First-principles data

Ba2SrCaTe4 (P2/m, monoclinic) by TPSSh → volume of the conventional unit cell (8 atoms) 314.7 Å³
Y2BC (C2/m) by vdW-DF3-opt2 → cell volume (16 atoms) 294.9 Å³
CoPt3Ge2Si2 (Pm, monoclinic) by PBE → conventional cell volume 121.2 Å³, number of atoms in the cell 8
MgWO4 (P63mc) by HSE06 → unit-cell volume 312.2 Å³, number of formula units Z 2
MgTl2SiTe4 (I-42m, tetragonal) by PET-OMat-S (machine-learned potential) → unit cell volume 527.3 Å³, number of formula units Z 2
Y3Mg2Ru (P4/mmm, tetragonal) by optB86b-vdW → unit cell volume 148.2 Å³, number of atoms in the cell 6
Y4RuIn3 (P4/mmm, tetragonal) by r2SCAN → unit cell volume (8 atoms) 197.8 Å³
ilmenite-type NaNbO3 (R-3) by PBEsol → volume of the conventional unit cell (hexagonal axes) 384.2 Å³, number of atoms in the cell 30, volume per atom 12.81 Å³
Bi2TiAlO6 (Fm-3m, cubic) by r2SCAN → volume of the conventional unit cell 456.2 Å³, number of atoms in the cell 40
Cd2AlSbTe2 (P3m1, trigonal) by r2SCAN+rVV10 → unit cell volume 195.4 Å³, number of formula units Z 1
Sc2CI2 (R-3m, rhombohedral) by optB86b-vdW → conventional cell volume (hexagonal axes) 343.5 Å³, number of atoms in the cell 15, volume per atom 22.90 Å³
Ca4Zn (I4/mmm, tetragonal) by HSE06 → volume of the conventional unit cell (Z = 2) 363.3 Å³